First-principles data

With Boltzmann equation in PET-MAD, on a structure that the potential relaxed and DFT didn't, we obtain for Ca4PbO5 [P21/c, #14] (temperature: 300) a mean lattice thermal conductivity κ_L at 300 K (BTE, machine learning potential) of 2.94 W/(m·K), a lattice thermal conductivity along the most conductive direction at 300 K from the Boltzmann transport equation with a machine-learned potential of 3.96 W/(m·K), a lowest directional lattice thermal conductivity at 300 K from the Boltzmann transport equation with a machine-learning interatomic potential of 2.29 W/(m·K), a ratio of maximum to minimum directional lattice thermal conductivity at 300 K from the Boltzmann transport equation with a machine learning interatomic potential of 1.73, an average lattice thermal conductivity without isotope scattering at 300 K from the Boltzmann transport equation with a machine-learned interatomic potential of 2.95 W/(m·K) and a mean frequency-normalised phonon linewidth at 300 K from MLIP-based Boltzmann transport of 2.95 %.

With r2SCAN+rVV10, we obtain for AgCu2PO4 [P4/nmm, #129] a crystallographic density D_x of 6.03 g/cc, a decomposition energy ΔE_d (compound minus competing phases) of 138 meV/atom, a cohesive energy E_c of 4.55 eV per atom and a density of states at the Fermi level of 0.29 per eV per atom.

Calculations on HfSnS4 [P3m1, #156] (under biaxial strain of +1.5% in the (0001) plane) with PBE0-1/3 yield a calculated band gap of 3.21 eV.

With PBEsol, we obtain for Ti3CuAl2 [P4/mmm, #123] an elastic stiffness constant C33 of 169.6 GPa, an elastic stiffness constant C44 of 111.5 GPa, an isotropically averaged Drude plasma energy of 3.674 eV, an ω_p (basal plane) of 3.916 eV, an intraband plasma frequency ω_p (E ∥ c) of 3.134 eV and a product of resistivity and electron mean free path, averaged over directions of 12.19 10⁻¹⁶ Ω m².

With HSE06, we obtain for amorphous Ge39Ga13Se48 (remark: a learned potential made the glass) a calculated band gap E_g excluding band-tail states of 1.885 eV.

Calculations on HgZnSiO4 [I-4, #82] with r2SCAN (remark: or more) yield a smallest splitting between the lowest and next conduction bands near the conduction band minimum of 5.00 eV and a splitting between the lowest and next conduction bands at the conduction band minimum of 5.00 eV.

With r2SCAN, we obtain for Li7NpO6 [R3, #146] a calculated E_g^dir of 1.25 eV.

With r2SCAN, we obtain for Ta8W2Ru [C2/m, #12] a DOS at the Fermi level (SOC included) of 0.77 per eV per atom and an atomisation energy per atom including spin-orbit effects of 7.57 eV per atom.

Calculations on Fm-3m Co(110) on top of I-42m NiSi3P4(100) with r2SCAN+rVV10 (remark: this method failed a lab check: work of separation) yield a work of separation W_sep of 2.99 J/m².

With PBEsol, we obtain for Cd replacing Cu (CdCu) in RbCuO [I4/mmm, #139] (1/12 substitution) a substitution energy of 1.11 eV.

Calculations on amorphous Hf0.7Al0.3O1.85/GaN with r2SCAN with hybrid band edges (remark: a learned potential made the glass) yield a VBO (barrier for holes) of 0.964 eV.

Calculations on Li5GaS4 [P21/m, #11] with HSE06 yield a calculated E_g^dir of 4.18 eV and a calculated electronic band gap E_g with SOC included of 3.95 eV.